Simulation summary

r2SCAN with spin–orbit coupling gives n-type carriers in Ag$_{2}$SiS$_{3}$ (#14) an absolute Seebeck coefficient S(T = 600 K) at doping level N = 1e+18 cm⁻³ of -418 μV K⁻¹, an absolute Seebeck coefficient S(T = 600 K) at doping level N = 1e+19 cm⁻³ of -227 μV K⁻¹ and an absolute Seebeck coefficient S(T = 600 K) at doping level N = 1e+20 cm⁻³ of -80 μV K⁻¹.
r²SCAN gives La$_{2}$CuSe$_{4}$O$_{12}$ (#14) a mean on-site interatomic force constant (IFC) for La of 163 N/m, a mean on-site interatomic force constant (IFC) for Cu of 242 N/m, a mean on-site interatomic force constant (IFC) for Se of 544 N/m and a mean on-site interatomic force constant (IFC) for O of 225 N/m.
r²SCAN gives Ba3Ge4 (Immm) (at 3 GPa) a lattice constant a of 4.191 Å, a length of lattice vector b of 4.962 Å, a cell length c of 19.23 Å, a crystallographic density D$_{x}$ of 5.836 g/cm^3, a mean nearest-neighbour distance of 2.899 Å and a shortest Ge–neighbor distance in the first coordination shell of 2.519 Å.
vdW-DF3-opt2 gives Cu3Ge (Pm-3m) a density of states N(E) averaged over approximately E$_{F}$ ± 0.2 eV of 0.319 states/eV per atom and a Fermi-surface average of v$_{F}$ of 9.724 10⁵ m/s.
r2SCAN, with independent particles gives In$_{3}$Cu$_{2}$La$_{3}$ (#63) an extinction coefficient k of the film at 365 nm of 2.14 and a refractive index n of the film at 365 nm of 2.18.
r²SCAN predicts that Al in place of Si at the interface of ZrSi2(010) on Si(001) (1.69×10¹⁴ per cm²) (remark: an idealized interface; this method failed its lab check) has an electron SBH of 0.29 eV and a hole Schottky barrier height of 0.49 eV.
r²SCAN predicts that Zn$_{2}$PdLa$_{2}$ (#12) has an electric field gradient (EFG) V$_{zz}$ at palladium nuclei of 11.7 ×10²¹ V/m², an EFG asymmetry (Pd) of 0.02, a Pd NQCC (absolute value) of 187 MHz and a highest ν$_{NQR}$(Pd) of 56.1 MHz.
PBEsol+DMFT gives $\mathrm{Cr_{Si}}$ in chalcopyrite MgSiAs$_{2}$ (1/16 substitution) a largest paramagnetic-state d-shell local moment at long times of 2.599 μB and a largest instantaneous d-shell magnetic moment of 2.992 μB.
r²SCAN gives Ta$_{2}$BaO$_{6}$ (#55) an E$_{f}$ of -3.28 eV per atom.
r2SCAN+U gives VTiO$_{3}$ (#161) an E$_{f}$ of -2.89 eV per atom.
r²SCAN gives Y3Ge6N11 (P4bm) an electron effective mass of 0.70 m0.
r²SCAN predicts that the $\mathrm{H_{i}}$-$\mathrm{Sc_{Si}}$ complex in 4H-SiC has a binding energy E$_{b}$ for $\mathrm{Sc_{Si}}^{-1}$ + $\mathrm{H_{i}}^{+1}$ → ($\mathrm{Sc_{Si}}$-$\mathrm{H_{i}}$)$^{0}$ (positive means attraction) of 1.79 eV and a binding energy E$_{b}$ for $\mathrm{Sc_{Si}}^{-1}$ + $\mathrm{H_{i}}^{-1}$ → ($\mathrm{Sc_{Si}}$-$\mathrm{H_{i}}$)$^{-2}$ (positive means attraction) of 0.14 eV.
r²SCAN gives Al$_{3}$RhLa$_{2}$ (#166) a modulus of rigidity (G) of 44.8 GPa, a Young's modulus of 114 GPa, a Poisson's ratio ν of 0.28, a crystallographic density D$_{x}$ of 6.12 g/cm^3, a bulk modulus B of 85.2 GPa and an A$_{U}$ of 0.14.
HSE06 predicts that Cl2 F5 Ru1 (#2) has a calculated band gap of 0.00 eV.
r2SCAN+rVV10 gives the (210) face of BeCd$_{4}$Te$_{5}$ (#82) (Te-terminated, with Cd$_{4}$BeTe$_{3}$ beneath, from the bulk band edges) a valence band maximum below the vacuum level of 5.52 eV.
PBEsol predicts that CdZnCsBO$_{3}$Cl$_{2}$ (#146) has a reciprocal of the direction-averaged inverse hole effective mass of 2.347 m0, a Hill shear modulus of 10.57 GPa, an E$_{Hill}$ of 28.37 GPa, a largest normal-mode wavenumber at the simulation cell's Brillouin-zone center of 1231 cm^-1, a mixing energy relative to CsZn$_{2}$BO$_{3}$Cl$_{2}$ and CsCd$_{2}$BO$_{3}$Cl$_{2}$ in the R32 structure of -1.233 meV/atom and a Voigt-Reuss-Hill Poisson ratio ν$_{VRH}$ of 0.342.
r²SCAN predicts that W$_{5}$Si$_{9}$P (#107) has a compression modulus of 232 GPa.
r2SCAN with spin–orbit coupling gives p-type carriers in HgF$_{2}$ (#225) (remark: The undoped crystal's own electrons and holes change the coefficient by 10 μV/K or more up to 10¹⁸ per cm³ at 900 K, and the second set's often at heavier doping and lower temperature too. Those values hang on the gap, and on giving electrons and holes the same relaxation time. r2SCAN usually makes a gap too narrow. HSE06 gives these bands a gap of 2.48 eV) an absolute Seebeck coefficient S(T = 600 K) at doping level N = 1e+18 cm⁻³ of 757 μV K⁻¹, an absolute Seebeck coefficient S(T = 600 K) at doping level N = 1e+19 cm⁻³ of 559 μV K⁻¹, an absolute Seebeck coefficient S(T = 600 K) at doping level N = 1e+20 cm⁻³ of 365 μV K⁻¹ and an absolute Seebeck coefficient S(T = 600 K) at doping level N = 1e+21 cm⁻³ of 202 μV K⁻¹.
r2SCAN with spin–orbit coupling gives Rb2CuCrS4 (Fddd) an orbital moment of Cu for c-axis magnetisation of 0.007 μB, an orbital moment of Cr for c-axis magnetisation of -0.014 μB, a μ$_{orb}$ of Cu (spins ∥ b) of 0.009 μB and a μ$_{orb}$ of Cr (spins ∥ b) of -0.018 μB.
PBEsol gives GaHg$_{2}$CsTe$_{4}$ (#23) (remark: without LO-TO splitting) a highest optical phonon frequency at Γ of 204 cm^-1.
r2SCAN+U shifted to the HSE06 gap predicts that BaVF4 (Cmcm) has a RI at 589 nm (along a) of 1.59, a refractive index n$_{b}$ at 589 nm of 1.57 and a n$_{c}$(589 nm) of 1.60.
PBEsol predicts that ordered Ti$_{0.5}$Hf$_{0.5}$Zn$_{2}$ (#216) has a magnetic moment per atom of 0.32 μB per atom.
band alignment in G0W0 (on r2SCAN's bands) predicts that the triclinic Al(SO<sub>4</sub>)F(1 0 0) surface (P-1) has a surface ionization energy (G0W0) of 13.06 eV and a surface one-shot GW electron affinity at the most stable facet of 2.22 eV.
r²SCAN predicts that Ta$_{2}$ZrCaO$_{2}$N$_{4}$ (#1) has a magnetic moment per atom of 0.00 μB per atom.